Simulation summary

intermetallic Lu2MgNiCd [P4mm]
functional: r2SCAN
volume of the conventional unit cell: 211.6 Å³
number of formula units Z: 2

GeSi5N8 [R-3m]
functional: PBEsol
volume of the conventional unit cell (hexagonal axes): 360.1 Å³
number of formula units Z: 3
volume per atom: 8.574 Å³

Sn2CSi5 [Cmm2]
functional: PBE
volume of the conventional unit cell: 332.9 Å³
number of atoms in the cell: 16

MnAgIn2Se4 (manganese silver indium selenide) [I-42m]
functional: MACE-MPA-0 (machine-learned potential)
volume of the conventional unit cell: 464.3 Å³
number of atoms in the cell: 16
volume per atom: 29.02 Å³